Computed values

At the PBEsol+DMFT level, TiCo4Ge3 (space group I4/mmm, No. 139) ((001) plane strained biaxially by +1.2%) shows a γ_el of 47.192 mJ/(mol K²).
According to r2SCAN+rVV10, a-Zr0.84Ti0.16O2 (remark: a learned potential made the glass) has a phonon entropy at 300 K of 2.21 k_B per atom and a zero-point vibrational energy of 69.3 meV per atom.
According to r2SCAN+rVV10, Pd4AuTe8 (space group R-3m) has a hull distance of 97 meV per atom, an E_coh of 3.43 eV per atom, a N(E_F) of 0.48 per eV per atom, a band-structure Sommerfeld coefficient γ_band of 14.6 mJ/(mol K²), a mass per unit volume of 7.91 g/cm3 and a DFT+SOC formation energy of -0.223 eV per atom.
According to DFT-r2SCAN, TiCuGaSi (space group P4/nmm, No. 129) has a hull distance of 80 meV per atom, an E_coh of 4.40 eV per atom, a N(E_F) of 0.53 per eV per atom, a band-structure Sommerfeld coefficient γ_band of 5.04 mJ/(mol K²) and a mass per unit volume of 6.13 g/cm3.